Formula; Space group; Theory; Minimum pitch between two waveguides at 450 nm [nm]
Y4Zr3O12; P-1; MPB, on r²SCAN with the gap of HSE06; 802